Calculated properties

Pt9CdIn2 [P-3m1]
functional: GGA-PBEsol
energy of formation: -0.31 eV/atom

Cu5Co6Ga [Cmmm]
functional: MACE-MPA-0 (machine-learned potential)
energy of formation: 0.11 eV/atom

TlBi2B5O12 [Pnma]
functional: HSE06+D3
energy of formation: -1.95 eV/atom

NaRh2O4 [Pnma]
functional: r²SCAN
energy of formation: -1.23 eV/atom

ordered CaHg0.5Zn0.5Te2 [I-42m]
functional: r²SCAN
energy of formation: -0.95 eV/atom

Pd5PtAu6 [Immm]
functional: r²SCAN
energy of formation: -0.07 eV/atom

Ti4Pd3Pt [Fmm2]
functional: GGA-PBEsol
energy of formation: -0.67 eV/atom

SnGe2SSe2 [P3m1]
functional: r²SCAN
remark: doubtful: it includes the strain energy of another functional's geometry
energy of formation: -0.23 eV/atom

aragonite (calcium carbonate)
functional: r²SCAN+D3
energy of formation: -2.47 eV/atom
measured: formation enthalpy -1207.4 kJ/mol (aragonite, 298 K, calorimetry)

β-Fe2O(PO4)
functional: r²SCANh
energy of formation: -2.12 eV/atom

Sb2Te2Se [P21/m]
functional: MS1
energy of formation: -0.07 eV/atom

Ta4Nb2VC7 [R3m]
functional: r²SCAN
energy of formation: -0.69 eV/atom